Simulation summary

O10 Sn4 Ti1 (P1̄)
functional: G0W0 with spin-orbit coupling
calculated energy gap: 4.02 eV

C₁₂H₁₈ (R3̄)
functional: r2SCAN+rVV10
energy above hull (E_hull): 65 meV/atom
cohesive energy of the solid: 4.61 eV/atom
volumetric mass density: 1.18 g/cm^3

Ba2 Nb1 O6 Sr1 (C2/m)
functional: DFT (r2SCAN)
worst-axis resistivity scaling figure of merit ρ0 × λ: 68.6 ×10⁻¹⁶ Ω m²
spin polarization P of the electric current: -100 %

C16H12O2 (P21)
functional: r2SCAN+rVV10
bulk modulus B0: 13 GPa

Ru12 Sc2 Si7 (P6̄)
functional: DFT (r2SCAN)
ωp: 1.99 eV
r.m.s. Fermi speed: 1.51 ×10⁵ m/s
resistivity–mean free path product (ρλ): 20.6 ×10⁻¹⁶ Ω m²
lowest Drude plasma frequency: 1.22 eV
largest principal value of ωp: 2.99 eV
resistivity–mean free path product along the best axis: 9.89 ×10⁻¹⁶ Ω m²

Cu2 Hf1 Mg1 (P4/mmm)
functional: DFT (r2SCAN)
worst-axis resistivity scaling figure of merit ρ0 × λ: 11.6 ×10⁻¹⁶ Ω m²
spin polarization P of the electric current: -7 %

Ge4Si (Cm), B substituting for Si (site 2 of 2), 1 in 6
functional: hybrid DFT (HSE06)
remark: doubtful
substitution energy: 1.16 eV

C3 Mo2 W4 (Cm), (010)-oriented surface, 18.0 Å thick layer
functional: DFT-PBEsol
work function Φ: 4.59 eV